Compound, Theory, Remark, Harmonic specific heat at 500 K [kJ/(kg K)], Harmonic specific heat at 600 K [kJ/(kg K)]
amorphous Al0.45Si0.28Sr0.27O1.505, r²SCAN+rVV10, a learned potential made the glass, 0.770, 0.809
amorphous Ta0.54Si0.18Hf0.17Al0.11O2.215, r²SCAN+rVV10, a learned potential made the glass, 0.400, 0.417
amorphous C33H27Si27N13 at 2.168 g/cm³, r²SCAN+rVV10, a learned potential made the glass, 1.22, 1.33
amorphous As39Ge8Sb16Te37, r²SCAN+rVV10, a learned potential made the glass, 0.242, 0.243
amorphous Si0.88H0.12 (density 2.144 g/cm³), r²SCAN+rVV10, a learned potential made the glass, 0.882, 0.910